Zr2Te (space group Pnma) / r2SCAN meta-GGA / vibrational entropy (50 K) 10.2 J/(mol K) / vibrational entropy (100 K) 36.6 J/(mol K) / vibrational entropy (200 K) 78.9 J/(mol K) / vibrational entropy (298 K) 106.8 J/(mol K) / vibrational entropy (600 K) 157.8 J/(mol K) / vibrational entropy (1000 K) 195.9 J/(mol K)
SrIrIn2 (space group Cmcm) / r2SCAN meta-GGA / vibrational entropy (50 K) 27.6 J/(mol K) / vibrational entropy (100 K) 74.4 J/(mol K) / vibrational entropy (200 K) 136.0 J/(mol K) / vibrational entropy (298 K) 174.4 J/(mol K) / vibrational entropy (600 K) 243.2 J/(mol K) / vibrational entropy (1000 K) 294.0 J/(mol K)
Li2(N2H4)(BH4)2 (space group P212121) / r2SCAN+rVV10 / vibrational entropy (50 K) 11 J/(mol K) / vibrational entropy (100 K) 43 J/(mol K) / vibrational entropy (200 K) 119 J/(mol K) / vibrational entropy (298 K) 184 J/(mol K) / vibrational entropy (600 K) 344 J/(mol K) / vibrational entropy (1000 K) 502 J/(mol K)
YCu3O6H6Cl3 (space group P-3m1) / r2SCAN meta-GGA / vibrational entropy (50 K) 36 J/(mol K) / vibrational entropy (100 K) 110 J/(mol K) / vibrational entropy (200 K) 245 J/(mol K) / vibrational entropy (298 K) 357 J/(mol K) / vibrational entropy (600 K) 600 J/(mol K) / vibrational entropy (1000 K) 806 J/(mol K)
Y2Ti2O5Te2 (space group I4/mmm) / r2SCAN+rVV10 / vibrational entropy (50 K) 25 J/(mol K) / vibrational entropy (100 K) 82 J/(mol K) / vibrational entropy (200 K) 191 J/(mol K) / vibrational entropy (298 K) 276 J/(mol K) / vibrational entropy (600 K) 450 J/(mol K) / vibrational entropy (1000 K) 585 J/(mol K)
GaKP4O12 (space group C2/m) / r2SCAN meta-GGA / vibrational entropy (50 K) 25 J/(mol K) / vibrational entropy (100 K) 83 J/(mol K) / vibrational entropy (200 K) 200 J/(mol K) / vibrational entropy (298 K) 301 J/(mol K) / vibrational entropy (600 K) 535 J/(mol K) / vibrational entropy (1000 K) 740 J/(mol K)
Ta5Ge3 (space group I4/mcm) / r2SCAN meta-GGA / vibrational entropy (50 K) 25.6 J/(mol K) / vibrational entropy (100 K) 92.0 J/(mol K) / vibrational entropy (200 K) 200.8 J/(mol K) / vibrational entropy (298 K) 273.6 J/(mol K) / vibrational entropy (600 K) 408.8 J/(mol K) / vibrational entropy (1000 K) 510.4 J/(mol K)
ordered Mg0.5Zn0.5O (space group Pmc21) / r2SCAN meta-GGA / vibrational entropy (50 K) 2.0 J/(mol K) / vibrational entropy (100 K) 8.4 J/(mol K) / vibrational entropy (200 K) 23.2 J/(mol K) / vibrational entropy (298 K) 36.6 J/(mol K) / vibrational entropy (600 K) 66.6 J/(mol K) / vibrational entropy (1000 K) 91.0 J/(mol K)